DFT results

rock-salt InSb by SevenNet-0 (machine-learned potential) → unit cell volume 230.8 Å³, number of formula units Z 4
TaWN2 in P-6m2, #187 by PET-OMat-S (machine-learned potential) → unit cell volume (4 atoms) 42.77 Å³, volume per atom 10.69 Å³
CoPt6Mn5 in Cmmm, #65 by PET-OMat-S (machine-learned potential) → unit cell volume 350.8 Å³, number of formula units Z 2
cubic GeTe by PBE → unit cell volume 215.7 Å³, number of formula units Z 4, volume per atom 26.97 Å³
MgAl2TiN4 in P-6m2, #187 by PBEsol → unit cell volume 86.52 Å³, number of atoms in the cell 8, volume per atom 10.81 Å³
CuSnAsTe in R3m, #160 by r²SCAN → unit cell volume (hexagonal axes) 326.1 Å³, number of formula units Z 3
Mg3As2 in Pn-3m, #224 by PBEsol → unit cell volume (Z = 2) 233.9 Å³, volume per atom 23.39 Å³
NiSb3O6 in P-3, #147 by r²SCAN+U+rVV10 → unit cell volume 666.0 Å³, number of atoms in the cell 40
Zn3Ag5Al4 in Cm, #8 by r²SCAN → unit cell volume 379.2 Å³, number of formula units Z 2, volume per atom 15.80 Å³
LuAlSi2O7 in C2, #5 by MACE-MPA-0 (machine-learned potential) → unit cell volume (Z = 2) 243.0 Å³
Ba5In in P4/mmm, #123 by PET-OMat-S (machine-learned potential) → unit cell volume 336.6 Å³, number of formula units Z 1
W2Au in I4/mmm, #139 by EAM (force field) (remark: doubtful: it relaxed to a cell whose proportions differ from the given one's by over 8%) → unit cell volume (Z = 2) 106.9 Å³
defect chalcopyrite HgAl2S4 by PET-OMAD-S (machine-learned potential) → unit cell volume (Z = 2) 309.5 Å³, volume per atom 22.10 Å³
AlGaO3 in Pm, #6 by MACE-MPA-0+D3(BJ) (machine-learned potential) → unit cell volume 97.54 Å³, number of atoms in the cell 10
Ba4RhAsBr2 in P2/m, #10 by r²SCAN+rVV10 → unit cell volume 289.3 Å³, number of formula units Z 1, volume per atom 36.16 Å³
Tl3ScF6 in Cc, #9 by r²SCAN → unit cell volume 734.0 Å³, number of formula units Z 4, volume per atom 18.35 Å³
GeSiC2 in P-4m2 by LDA → unit cell volume 44.08 Å³, number of formula units Z 1
Li7Ag2As3 in P6_3/m, #176 by r²SCAN+rVV10 → unit cell volume (Z = 2) 395.5 Å³
RbTaO3 in R-3 by HSE06 → unit cell volume (hexagonal axes) 493.8 Å³, number of atoms in the cell 30
Li2HgSn in P4/nmm, #129 by r²SCAN → unit cell volume 157.0 Å³, number of atoms in the cell 8
RuBi6O12 in R-3, #148 by r²SCAN → unit cell volume (hexagonal axes) 852.6 Å³, number of atoms in the cell 57
La4SbSeS2 in Pmmm, #47 by PET-MAD-S 1.6 (machine-learned potential) → unit cell volume 228.3 Å³, number of formula units Z 1, volume per atom 28.53 Å³
CoAgCu3 in R3m, #160 by PBEsol → unit cell volume (hexagonal axes) 185.3 Å³, number of formula units Z 3, volume per atom 12.36 Å³
TiPtCu2 in I4/mmm by LDA → unit cell volume 103.5 Å³, number of formula units Z 2, volume per atom 12.93 Å³